First-principles data

Compound  Symmetry  Functional  Magnitude of e²qQ/h at the Cu site [MHz]  Frequency of the uppermost Cu NQR line [MHz]  Manganese electric field gradient (V$_{zz}$) [×10²¹ V/m²]  (V$_{xx}$ − V$_{yy}$)/V$_{zz}$ at the Mn site  Magnitude of e²qQ/h at the Mn site [MHz]  Frequency of the uppermost Mn NQR line [MHz]
BaCu2MnBr8  C2/m  r²SCAN+U+rVV10  51.7  29.0  -1.26  0.11  10.0  3.00